DFT results

YFeCo2 (R-3m) by DFT (PBE) => unit cell volume (hexagonal axes, 36 atoms) 535.0 Å³
YTaBr8 (P2) by PBE+D3(BJ) => volume of the unit cell 325.3 Å³, number of formula units Z 1
ZrNbAl (P63/mmc) by WC => cell volume 110.4 Å³, number of atoms in the cell 6
Hf2ZrN4 (Cmcm) by r²SCAN+rVV10 => volume of the unit cell 333.2 Å³, number of formula units Z 4
SnGeSi (Imm2) by LAK => unit cell volume (Z = 4) 321.4 Å³, volume per atom 26.78 Å³
KTiSi2O6 (C2/c) by r²SCAN+U => cell volume V 469.6 Å³, number of formula units Z 4
Sr2Ag8ZnHg (P-6m2) by mBEEF => volume of the unit cell 262.8 Å³, number of formula units Z 1, volume per atom 21.90 Å³
RaMn2ReO6 (P1) by r2SCAN meta-GGA => unit cell volume (10 atoms) 154.0 Å³
Cu6AlSn (Pmm2) by vdW-DF-cx => conventional cell volume 105.3 Å³, number of formula units Z 1, volume per atom 13.16 Å³
CuGaSi2N4 (Pc) by r²SCAN+rVV10 => conventional cell volume (16 atoms) 160.8 Å³
Sr2Fe2OSe2F2 (I4/mmm) by r2SCAN meta-GGA => cell volume V 310.5 Å³, number of formula units Z 2
ScAs3S6 (R-3) by r²SCAN+rVV10 => conventional cell volume (hexagonal axes, 60 atoms) 1460 Å³
Pd (Fm-3m) by r2SCAN meta-GGA => conventional cell volume (4 atoms) 59.95 Å³
Zn3Zr2TiN6 (P31m) by r²SCANh => volume of the conventional unit cell 140.5 Å³, number of formula units Z 1
ordered Ga0.25Al0.75P0.75Sb0.25 (Amm2) by GFN1-xTB (tight binding) => unit cell volume (16 atoms) 359.7 Å³
Ti2Ni3 (C2/m) by DFT (PBEsol) => unit cell volume (Z = 2) 123.3 Å³
Ca2PdNiAs4 (Pm) by DFT (PBEsol) => unit cell volume (8 atoms) 155.0 Å³
YPt2CdP (P4/nmm) by r2SCAN meta-GGA => unit cell volume 193.7 Å³, number of atoms in the cell 10
Co3Al (Fm-3m) by DFT-LDA => volume of the conventional unit cell 169.4 Å³, number of atoms in the cell 16
ordered Ba2MgInSi1.5Ge0.5 (Fmm2) by r2SCAN meta-GGA => volume of the unit cell 1489 Å³, number of atoms in the cell 48
antiperovskite Co3InN by DFT (PBEsol) => volume of the conventional unit cell 54.51 Å³, number of formula units Z 1
A-type Sc2O3 by MACE-MPA-0 (machine-learned potential) => cell volume 56.28 Å³, number of formula units Z 1, volume per atom 11.26 Å³
LiBa4NiW2O12 (C2/m) by r²SCAN+U => volume of the conventional unit cell 529.6 Å³, number of formula units Z 2
Ti2N (Cmcm) by DFT-LDA => volume of the unit cell (12 atoms) 138.8 Å³